Computed values

Sr2LaAl2O7 (I4/mmm) was studied in r2SCAN, where its main component V_zz of the EFG tensor at Sr equals -2.21 ×10²¹ V/m², its EFG asymmetry parameter η at the Sr site equals 0.00, its magnitude of the Sr quadrupole coupling constant equals 16.3 MHz, its max. NQR freq. (Sr) equals 2.71 MHz, its main component V_zz of the EFG tensor at La equals -0.92 ×10²¹ V/m² and its EFG asymmetry parameter η at the La site equals 0.00.
WRu4Al3 (I4/mmm) was studied in r2SCAN, where its main component V_zz of the EFG tensor at W equals -1.97 ×10²¹ V/m², its EFG asymmetry parameter η at the W site equals 0.00, its main component V_zz of the EFG tensor at Ru equals 1.99 ×10²¹ V/m², its EFG asymmetry parameter η at the Ru site equals 0.77, its magnitude of the Ru quadrupole coupling constant equals 22.1 MHz and its max. NQR freq. (Ru) equals 6.08 MHz.
ScRh5In4 (P4/mmm) was studied in r2SCAN, where its main component V_zz of the EFG tensor at Sc equals 0.81 ×10²¹ V/m², its EFG asymmetry parameter η at the Sc site equals 0.00, its magnitude of the Sc quadrupole coupling constant equals 4.30 MHz and its max. NQR freq. (Sc) equals 0.921 MHz.
FeRuO4 (P2_1/c) was studied in r2SCAN+U, where its main component V_zz of the EFG tensor at Fe equals 2.72 ×10²¹ V/m², its EFG asymmetry parameter η at the Fe site equals 0.93, its main component V_zz of the EFG tensor at Ru equals -5.68 ×10²¹ V/m², its EFG asymmetry parameter η at the Ru site equals 0.58, its magnitude of the Ru quadrupole coupling constant equals 63.2 MHz and its max. NQR freq. (Ru) equals 17.9 MHz.
Within r2SCAN, AgNbMoO6 (P-31c) is found to have a main component V_zz of the EFG tensor at Ag of 1.27 ×10²¹ V/m², an EFG asymmetry parameter η at the Ag site of 0.00, a main component V_zz of the EFG tensor at Nb of 1.07 ×10²¹ V/m², an EFG asymmetry parameter η at the Nb site of 0.00, a magnitude of the Nb quadrupole coupling constant of 8.28 MHz and a max. NQR freq. (Nb) of 1.38 MHz.
Within r2SCAN, CaNi2AsN (Cmcm) is found to have a main component V_zz of the EFG tensor at N of -1.31 ×10²¹ V/m², an EFG asymmetry parameter η at the N site of 0.80, a magnitude of the N quadrupole coupling constant of 0.650 MHz and a max. NQR freq. (N) of 0.618 MHz.
Within r2SCAN, Ti3TaC2 (R-3m) is found to have a main component V_zz of the EFG tensor at Ti of 0.79 ×10²¹ V/m², an EFG asymmetry parameter η at the Ti site of 0.52, a magnitude of the Ti quadrupole coupling constant of 4.72 MHz, a max. NQR freq. (Ti) of 0.984 MHz, a main component V_zz of the EFG tensor at Ta of -2.18 ×10²¹ V/m² and an EFG asymmetry parameter η at the Ta site of 0.00.
Within r2SCAN+rVV10, C18H13Br3N2O (P-1) is found to have a main component V_zz of the EFG tensor at O of -14.5 ×10²¹ V/m², an EFG asymmetry parameter η at the O site of 0.20, a magnitude of the O quadrupole coupling constant of 9.00 MHz and a max. NQR freq. (O) of 2.68 MHz.
V3Co4Ga (P4/mmm) was studied in r2SCAN, where its main component V_zz of the EFG tensor at Co equals -0.43 ×10²¹ V/m², its EFG asymmetry parameter η at the Co site equals 0.33, its magnitude of the Co quadrupole coupling constant equals 4.33 MHz, its max. NQR freq. (Co) equals 0.917 MHz, its main component V_zz of the EFG tensor at Ga equals 0.62 ×10²¹ V/m² and its EFG asymmetry parameter η at the Ga site equals 0.00.
YNiGa (P-62m) was studied in r2SCAN, where its main component V_zz of the EFG tensor at Y equals -1.81 ×10²¹ V/m², its EFG asymmetry parameter η at the Y site equals 0.44, its main component V_zz of the EFG tensor at Ga equals 1.30 ×10²¹ V/m², its EFG asymmetry parameter η at the Ga site equals 0.43, its magnitude of the Ga quadrupole coupling constant equals 5.39 MHz and its max. NQR freq. (Ga) equals 2.78 MHz.
Within r2SCAN, Ca2Pt4Sn3 (Cmce) is found to have a main component V_zz of the EFG tensor at Ca of 2.42 ×10²¹ V/m², an EFG asymmetry parameter η at the Ca site of 0.60, a magnitude of the Ca quadrupole coupling constant of 2.38 MHz and a max. NQR freq. (Ca) of 0.491 MHz.
Within r2SCAN, KTlF3 (P-1) is found to have a main component V_zz of the EFG tensor at K of -1.67 ×10²¹ V/m², an EFG asymmetry parameter η at the K site of 0.76, a magnitude of the K quadrupole coupling constant of 2.43 MHz and a max. NQR freq. (K) of 1.33 MHz.
Hf2CuZn16 (R3m) was studied in r2SCAN, where its main component V_zz of the EFG tensor at Cu equals -1.60 ×10²¹ V/m², its EFG asymmetry parameter η at the Cu site equals 0.00, its magnitude of the Cu quadrupole coupling constant equals 8.48 MHz and its max. NQR freq. (Cu) equals 4.24 MHz.
Within r2SCAN, BiSnIrO6 (P-31c) is found to have a main component V_zz of the EFG tensor at Bi of -12.6 ×10²¹ V/m², an EFG asymmetry parameter η at the Bi site of 0.00, a magnitude of the Bi quadrupole coupling constant of 128 MHz, a max. NQR freq. (Bi) of 21.4 MHz, a main component V_zz of the EFG tensor at Sn of 6.77 ×10²¹ V/m² and an EFG asymmetry parameter η at the Sn site of 0.00.
Ba5SrIn6 (Immm) was studied in r2SCAN, where its main component V_zz of the EFG tensor at Sr equals 2.88 ×10²¹ V/m², its EFG asymmetry parameter η at the Sr site equals 0.50, its magnitude of the Sr quadrupole coupling constant equals 21.2 MHz and its max. NQR freq. (Sr) equals 3.47 MHz.
Pd6CuZn (P4/mmm) was studied in r2SCAN, where its main component V_zz of the EFG tensor at Cu equals -0.12 ×10²¹ V/m², its EFG asymmetry parameter η at the Cu site equals 0.00, its magnitude of the Cu quadrupole coupling constant equals 0.615 MHz, its max. NQR freq. (Cu) equals 0.308 MHz, its main component V_zz of the EFG tensor at Zn equals -0.23 ×10²¹ V/m² and its EFG asymmetry parameter η at the Zn site equals 0.00.
PbF4 (lead(IV) fluoride) (I4/mmm) was studied in r2SCAN+rVV10, where its main component V_zz of the EFG tensor at Pb equals -42.3 ×10²¹ V/m² and its EFG asymmetry parameter η at the Pb site equals 0.00.
Within r2SCAN+rVV10, LiInGaCl5 (C2/c) is found to have a main component V_zz of the EFG tensor at Li of -0.23 ×10²¹ V/m², an EFG asymmetry parameter η at the Li site of 0.14, a magnitude of the Li quadrupole coupling constant of 0.225 MHz, a max. NQR freq. (Li) of 0.113 MHz, a main component V_zz of the EFG tensor at In of -9.13 ×10²¹ V/m² and an EFG asymmetry parameter η at the In site of 0.28.
Zr2OsSi2 (P4/mbm) was studied in r2SCAN, where its main component V_zz of the EFG tensor at Zr equals 2.77 ×10²¹ V/m², its magnitude of the Zr quadrupole coupling constant equals 11.8 MHz, its max. NQR freq. (Zr) equals 3.50 MHz and its EFG asymmetry parameter η at the Si site equals 0.66.
YMgScSe4 (Imma) was studied in r2SCAN+rVV10, where its main component V_zz of the EFG tensor at Sc equals -0.71 ×10²¹ V/m², its EFG asymmetry parameter η at the Sc site equals 0.84, its magnitude of the Sc quadrupole coupling constant equals 3.76 MHz and its max. NQR freq. (Sc) equals 0.745 MHz.
Within r2SCAN, CsTlZrF6 (P312) is found to have a main component V_zz of the EFG tensor at Cs of 2.47 ×10²¹ V/m², an EFG asymmetry parameter η at the Cs site of 0.00, a magnitude of the Cs quadrupole coupling constant of 0.205 MHz, a max. NQR freq. (Cs) of 0.044 MHz, a main component V_zz of the EFG tensor at Tl of 8.87 ×10²¹ V/m² and an EFG asymmetry parameter η at the Tl site of 0.00.
PdZn2Al6 (Immm) was studied in r2SCAN, where its main component V_zz of the EFG tensor at Pd equals 0.80 ×10²¹ V/m², its EFG asymmetry parameter η at the Pd site equals 0.54, its magnitude of the Pd quadrupole coupling constant equals 12.8 MHz and its max. NQR freq. (Pd) equals 3.65 MHz.
PbGaO(BO3) (Pnma) was studied in r2SCAN, where its main component V_zz of the EFG tensor at B equals 2.55 ×10²¹ V/m², its EFG asymmetry parameter η at the B site equals 0.07, its magnitude of the B quadrupole coupling constant equals 2.50 MHz and its max. NQR freq. (B) equals 1.25 MHz.
Within r2SCAN, Nb3Mn2Ru (P4/mmm) is found to have a main component V_zz of the EFG tensor at Mn of 0.00 ×10²¹ V/m², a main component V_zz of the EFG tensor at Ru of 0.84 ×10²¹ V/m², an EFG asymmetry parameter η at the Ru site of 0.00, a magnitude of the Ru quadrupole coupling constant of 9.38 MHz and a max. NQR freq. (Ru) of 2.81 MHz.